First-principles data

[r²SCAN+rVV10] hafnium(0001)/barium zincate (0001) stack (remark: this method failed a lab check: work of separation): ideal work of separation = 3.28 J/m2
[r²SCAN+rVV10] YbIn(100)/copper(100) stack, fit 3: ideal work of separation = 2.64 J/m2, shortest interatomic distance across the interface = 2.95 Å, contact potential difference = -1.43 eV
[r²SCAN+rVV10] R-3c LaCuO3(11-20) on Fm-3m NdTe(100): ideal work of separation = 3.62 J/m2, shortest interatomic distance across the interface = 2.18 Å, contact potential difference = 3.06 eV
[r²SCAN+rVV10] Cu3Au(111) on a Si-terminated pentatungsten trisilicide (110) substrate: ideal work of separation = 2.73 J/m2, interfacial work of adhesion (bounded above by 2γ of the metal) = 2.73 J/m2, interfacial separation = 1.61 Å
[r²SCAN+rVV10] Cu(001) on Al-ended Ti2AlN(0001) (211 MAX structure): ideal work of separation = 3.53 J/m2, interfacial work of adhesion (bounded above by 2γ of the metal) = 3.53 J/m2, wetting angle θ = 41.5 °, interfacial separation = 1.95 Å
[r²SCAN+rVV10] zirconium(0001) on a Ta-terminated ditantalum nitride (0001) substrate (remark: this method failed its lab check): ideal work of separation = 4.61 J/m2, interfacial work of adhesion (bounded above by 2γ of the metal) = 3.90 J/m2, wetting angle θ = 0 °
[r²SCAN+rVV10] ruthenium(0001) on a lithium fluoride (110) substrate (remark: this method failed a lab check: a work of adhesion's change between two substrates): ideal work of separation = 0.610 J/m2, interfacial work of adhesion (bounded above by 2γ of the metal) = 0.614 J/m2, wetting angle θ = 144 °
[r²SCAN+rVV10] Fm-3m LuS(100) on Cmcm Pd3S(001): ideal work of separation = 2.76 J/m2, shortest interatomic distance across the interface = 2.31 Å, contact potential difference = -2.20 eV
[r²SCAN+rVV10] Zn(0001) on LaAlO3(10−14) (rhombohedral perovskite structure) (remark: this method failed a lab check: a work of adhesion's change between two substrates): ideal work of separation = 0.80 J/m2, interfacial work of adhesion (bounded above by 2γ of the metal) = 0.80 J/m2, wetting angle θ = 67 °
[r²SCAN+rVV10] hafnium(0001)/scandium oxysulfide (0001) stack (remark: this method failed a lab check: work of separation): ideal work of separation = 1.79 J/m2
[r²SCAN+rVV10] Fm-3m Ag(111) on I4/mcm Co2B(101): ideal work of separation = 2.69 J/m2, shortest interatomic distance across the interface = 2.37 Å, contact potential difference = 0.109 eV
[r²SCAN+rVV10] Fm-3m SrO(100) on Pbca HfO2(010): ideal work of separation = 1.61 J/m2, shortest interatomic distance across the interface = 2.11 Å, dipole potential step across the interface = -4.05 eV
[r²SCAN+rVV10] Fm-3m TiN(100) on P63/mmc WSe2(0001) (remark: this method failed a lab check: work of separation): ideal work of separation = 0.70 J/m2
[r²SCAN+rVV10] indium monoselenide (0001) (P6_3/mmc)/hexagonal cadmium sulfide (10-10) stack: ideal work of separation = 0.33 J/m2, shortest interatomic distance across the interface = 3.04 Å, dipole potential step across the interface = -0.69 eV
[r²SCAN+rVV10] PtSn(10-11)/tellurium trioxide (11-20) stack (remark: this method failed a lab check: work of separation): ideal work of separation = 2.22 J/m2
[r²SCAN+rVV10] Fm-3m CaSe(100) on Pnma BaCu2Se2(100): ideal work of separation = 0.876 J/m2, shortest interatomic distance across the interface = 2.34 Å, dipole potential step across the interface = -1.10 eV